Computed values

When monoclinic Y2Ti2O7 (space group P21, no. 4) is calculated with r2SCAN, the largest longitudinal piezoelectric stress coefficient is 1.53 C/m², the largest longitudinal piezoelectric strain coefficient is 5.5 pC/N, the largest longitudinal piezoelectric voltage coefficient is 20.2 mV m/N, the largest piezoelectric shear coefficient is 5.6 pC/N, the hydrostatic piezoelectric coefficient is 4.9 pC/N and the largest coupling of a longitudinal thickness vibration is 2.8 %.

We ran HSE06 on tetragonal Ga3NAs2 (space group I-4m2, no. 119) and found that its computed band gap is 0.25 eV.